a-Mg₀.₉Ge₀.₁O₁.₁ on top of InGaAs₂
functional: r2SCAN meta-GGA
remark: a learned potential made the glass; this method failed its lab check
mass density of the insulator: 3.150 g/cm^3
ε∞ of the gate dielectric: 2.889

amorphous Zr0.7Nb0.3O2.15 on SiGe3
functional: r2SCAN meta-GGA
remark: a learned potential made the glass; this method failed its lab check
mass density of the insulator: 4.840 g/cm^3
ε∞ of the gate dielectric: 4.393

a-Si₀.₈Al₀.₂O₁.₃₈N₀.₃₅ on top of MoS₂ monolayer
functional: r2SCAN meta-GGA
remark: a learned potential made the glass; this method failed its lab check
mass density of the insulator: 2.407 g/cm^3
ε∞ of the gate dielectric: 2.462